First-principles data

With a hydrogen-like model (on r2SCAN+rVV10's band mass), we obtain for a Cu vacancy in Ag2CuPTe4 (I-4) (remark: a hydrogen-like estimate) a defect acceptor charge transition level (CTL) relative to EV from the HSE06 hybrid functional of 0.02 eV and a HSE06 trap depth of the deepest defect level, relative to the nearest band edge of 0.02 eV.